Calculated properties

YCuAl3 in Pnma by r²SCAN -> absorption cross section per particle volume (C_abs/V) for a small sphere immersed in water, 400 to 700 nm 10 μm²/μm³, absorption cross section per particle volume (C_abs/V) for a small sphere immersed in water, 700 to 1350 nm 3.9 μm²/μm³
MgIn₃Bi₂ in #141 by r2SCAN+rVV10 -> absorption cross section per particle volume (C_abs/V) for a small sphere immersed in water, 400 to 700 nm 9.9 μm²/μm³, absorption cross section per particle volume (C_abs/V) for a small sphere immersed in water, 700 to 1350 nm 2.8 μm²/μm³
Zr₃ZnAl₂ in #123 by r²SCAN -> absorption cross section per particle volume (C_abs/V) for a small sphere immersed in water, 400 to 700 nm 15 μm²/μm³, absorption cross section per particle volume (C_abs/V) for a small sphere immersed in water, 700 to 1350 nm 6.2 μm²/μm³
Co₂RhSe₆ in #12 by r²SCAN -> absorption cross section per particle volume (C_abs/V) for a small sphere immersed in water, 400 to 700 nm 11 μm²/μm³, absorption cross section per particle volume (C_abs/V) for a small sphere immersed in water, 700 to 1350 nm 3.1 μm²/μm³
CaNi₂Cu₁₀ in #69 by r²SCAN -> absorption cross section per particle volume (C_abs/V) for a small sphere immersed in water, 400 to 700 nm 20 μm²/μm³, absorption cross section per particle volume (C_abs/V) for a small sphere immersed in water, 700 to 1350 nm 4.3 μm²/μm³
Ba₂GaAl₂ in #12 by r²SCAN -> absorption cross section per particle volume (C_abs/V) for a small sphere immersed in water, 400 to 700 nm 17 μm²/μm³, absorption cross section per particle volume (C_abs/V) for a small sphere immersed in water, 700 to 1350 nm 7.1 μm²/μm³
Tl₂MnBr₄Cl in #123 by r2SCAN+U+rVV10 -> absorption cross section per particle volume (C_abs/V) for a small sphere immersed in water, 400 to 700 nm 2.4 μm²/μm³, absorption cross section per particle volume (C_abs/V) for a small sphere immersed in water, 700 to 1350 nm 7.3 μm²/μm³
Bi5Se8 in F-43m by r2SCAN+rVV10 -> absorption cross section per particle volume (C_abs/V) for a small sphere immersed in water, 400 to 700 nm 4.1 μm²/μm³, absorption cross section per particle volume (C_abs/V) for a small sphere immersed in water, 700 to 1350 nm 2.3 μm²/μm³